Q: What does r2SCAN+rVV10 give for triclinic C14H15N3O4 [P-1, triclinic]?
A: The nitrogen 2p occupation number per atom is 3.4 and the occupied N 2p band center relative to the valence band maximum is -5.34 eV.

Q: What does r2SCAN meta-GGA give for rhombohedral Ba3Ag2Al7 [R-3m, rhombohedral]?
A: The mean atoms-in-molecules (AIM) charge on Ba is 1.06 e, the mean atoms-in-molecules (AIM) charge on Ag is -1.16 e and the mean atoms-in-molecules (AIM) charge on Al is -0.12 e.

Task: estimate the r2SCAN+rVV10 result for triclinic MgGa2Te3Se [P1, triclinic].
Answer: elastic stiffness C24 2.7 GPa, elastic stiffness C25 0.5 GPa, elastic stiffness C26 1.6 GPa, elastic stiffness C34 2.5 GPa, elastic stiffness C35 -2.8 GPa and elastic stiffness C36 -0.1 GPa

Task: estimate the r2SCAN meta-GGA result for monoclinic Cs2NaAsO4 [P21/m, monoclinic].
Answer: mean force-constant self-term for Cs 39 N/m, mean force-constant self-term for Na 56 N/m, mean force-constant self-term for As 778 N/m and mean force-constant self-term for O 218 N/m

Task: estimate the r2SCAN meta-GGA result for monoclinic Ca2TiVO6 [C2/m, monoclinic].
Answer: density of states within about 0.4 eV of the Fermi energy 0.176 states/eV per atom, spin polarization near the Fermi level 96.06 % and highest spin moment of any atom 0.803 Bohr magnetons

Task: estimate the MACE-MPA-0 (machine-learned potential) result for cubic LiHfPtGa [F-43m, cubic].
Answer: Hill shear modulus 62.20 GPa, modulus of elasticity (Hill average) 165.9 GPa, elastic stiffness coefficient c11 203.0 GPa, elastic stiffness coefficient c12 148.1 GPa, elastic stiffness coefficient c44 106.5 GPa and Poisson's ratio (Voigt–Reuss–Hill average) 0.334

Q: What does r2SCAN+rVV10 give for monoclinic KCuHfTeSe2 [P21/m, monoclinic]?
A: The mean atoms-in-molecules (AIM) charge on K is 0.81 e, the mean atoms-in-molecules (AIM) charge on Cu is 0.20 e, the mean atoms-in-molecules (AIM) charge on Hf is 2.03 e, the mean atoms-in-molecules (AIM) charge on Te is -0.74 e and the mean atoms-in-molecules (AIM) charge on Se is -1.15 e.

Q: What does r2SCAN+rVV10 give for monoclinic NaSrGaP2 [C2/m, monoclinic]?
A: The calculated VBM–CBM gap is 0.82 eV.

Q: What does r2SCAN meta-GGA give for hexagonal La2Pd7Al12 [P-6, hexagonal]?
A: The formation energy per atom is -0.81 eV per atom.

As measured, ZrPt (Cmcm) has a formation enthalpy of -190 kJ/mol.
Task: estimate the PET-OMat-S (machine-learned potential) result for orthorhombic ZrPt [Pmma, orthorhombic].
Answer: formation energy per atom -1.00 eV per atom

Task: estimate the r2SCAN meta-GGA result for monoclinic Nb2Pd6Pt [C2/m, monoclinic].
Answer: mean imaginary dielectric constant ε₂ due to interband transitions at wavelengths of 800 to 2500 nm 51

Task: estimate the DFT (PBEsol) result for tetragonal Ca2Ni3P4 [P-4m2, tetragonal].
Answer: lowest zone-centre optic mode frequency (negative when imaginary) 123.8 cm-1, phonon-limited in-plane resistivity ρ_ab at room temperature 22.95 μΩ cm, c-axis electron-phonon resistivity at room temperature 23.99 μΩ cm, EPC constant λ 0.329 and electronic mean free path ℓ at room temperature 6.878 nm

Task: estimate the r2SCAN meta-GGA result for a neutral platinum vacancy in hexagonal Pt2Si [P-62m, hexagonal] (Wyckoff position 3f at (0.38, 0, 0), in the Pt-rich limit) (remark: Another defect let the crystal relax to a form that is 15 meV per atom lower, so the crystal is unstable at 0 K, and these numbers are for the undistorted form).
Answer: ΔE_f without atomic relaxation 0.91 eV and change in net magnetisation 0.0 Bohr magnetons

Task: estimate the r2SCAN+rVV10 result for Al(OH)2Br·2H2O [C2/c].
Answer: formation energy per atom -1.49 eV per atom

Task: estimate the r2SCAN+U result for monoclinic KMn6(P3O10)(P2O7)2 [P21/m, monoclinic].
Answer: AFM–PM transition temperature T_N 9.8 K, mean-field estimate of the ordering temperature 15 K, Curie–Weiss temperature -6.6 K, magnon energy bandwidth 2.3 meV, maximum magnon propagation speed 0.66 km s⁻¹ and minimum spin-wave velocity 0.16 km s⁻¹

Q: What does r2SCAN meta-GGA give for KNaPrNbO5 [P4/nmm] (remark: 4f levels left out)?
A: The energy above the hull (EAH) is 0.0 meV/atom and the crystal density is 4.55 g/cc.

Q: What does HSE06 hybrid DFT give for Zn3MnS4 [P3m1]?
A: The high-frequency relative permittivity is 5.12, the refractive index is 2.26, the optical birefringence is 0.012, the below-bandgap Fresnel reflectance is 0.150 and the clamped-ion polarisability is 22.1 Å³ per formula unit.

Task: estimate the DFT (PBEsol) result for orthorhombic Ba4NiAgO8 [Cmmm, orthorhombic] (-1% uniaxial deformation along [100]).
Answer: density of states within about 0.4 eV of the Fermi energy 0.747 states/eV per atom, spin polarization near the Fermi level -18.85 %, highest spin moment of any atom 0.282 Bohr magnetons, strain energy E_s 0.759 meV/atom and applied uniaxial stress (σ > 0 for tension) -1.419 GPa

Q: What does r2SCAN meta-GGA give for cubic Hf6Co7Ga16 [Fm-3m, cubic]?
A: The mean atoms-in-molecules (AIM) charge on Hf is 1.38 e, the mean atoms-in-molecules (AIM) charge on Co is -0.63 e and the mean atoms-in-molecules (AIM) charge on Ga is -0.24 e.

Task: estimate the r2SCAN meta-GGA result for cubic YAg3 [Pm-3n, cubic].
Answer: bare intraband plasma frequency ħω_p 2.49 eV, lowest plasmon frequency 10.49 eV, onset of interband transitions 0.65 eV, plasmonic FOM (−Re ε/Im ε) at 633 nm 0.18, solar absorptance of an opaque sample 41 % and visible light transmission (VLT) through a 10 nm film 20 %

Task: estimate the r2SCAN+rVV10 result for a randomly mixed alloy of Zn0.25Cd0.75S [P63mc, hexagonal].
Answer: mean nearest-neighbour Cd–S distance 2.53 Å and mean nearest-neighbour Zn–S distance 2.35 Å

Q: What does r2SCAN meta-GGA give for tetragonal Hf5Fe4Zn [P4/mmm, tetragonal]?
A: The Hf 5d partial density of states at the Fermi level per eV per Hf atom is 0.41, the Fe 3d partial density of states at the Fermi level per eV per Fe atom is 0.37 and the Zn 3d partial density of states at the Fermi level per eV per Zn atom is 0.017.

Q: What does r2SCAN meta-GGA give for Ti5Sb3 [Pnma]?
A: The avg. Bader vol. (Ti) is 12.8 Å^3 and the avg. Bader vol. (Sb) is 29.7 Å^3.

Q: What does r2SCAN meta-GGA give for cubic Ba2AgTaO6 [Fm-3m, cubic]?
A: The elastic stiffness C11 is 238 GPa, the elastic stiffness C12 is 88.4 GPa and the elastic stiffness C44 is 70.2 GPa.